1. VCrMnGe in F-43m: PBEsol (remark: doubtful) unit cell volume 191.0 Å³, number of formula units Z 4, volume per atom 11.94 Å³
2. monoclinic Zr2InSe4 in P2/m, monoclinic: r2SCAN unit cell volume 200.2 Å³, number of atoms in the cell 7, volume per atom 28.60 Å³
3. rhombohedral MgSnAs2 in R3m, rhombohedral: LDA unit cell volume (hexagonal axes, 12 atoms) 322.4 Å³, volume per atom 26.86 Å³
4. hexagonal Ca3SrTa2O9 in P6_3/m, hexagonal: r2SCAN unit cell volume 442.7 Å³, number of atoms in the cell 30
5. tetragonal CsAuBr3 perovskite in I4/mmm: B3LYP unit cell volume (Z = 4) 812.2 Å³
6. C14H10Ag2N2O9 in C2/c: r2SCAN+rVV10 unit cell volume 1481 Å³, number of formula units Z 4, volume per atom 10.01 Å³
7. NiAu2As2 in P21/c: r2SCAN+rVV10 unit cell volume 1346 Å³, number of formula units Z 16
8. tetragonal Rb3TiF6 in I4/mmm, tetragonal: PET-OMat-S (machine-learned potential) unit cell volume (20 atoms) 423.7 Å³
9. monoclinic Al3Te2Se2 in C2/m, monoclinic: HSE06 unit cell volume (Z = 2) 327.2 Å³
10. tetragonal TaGeSi in P4mm, tetragonal: PBEsol unit cell volume 181.7 Å³, number of atoms in the cell 12, volume per atom 15.14 Å³
11. Ga2S3 in P63cm: r2SCAN+rVV10 unit cell volume (30 atoms) 832.5 Å³, volume per atom 27.75 Å³
12. monoclinic MgGaAs in C2, monoclinic: PET-OMAD-S (machine-learned potential) unit cell volume 268.3 Å³, number of atoms in the cell 12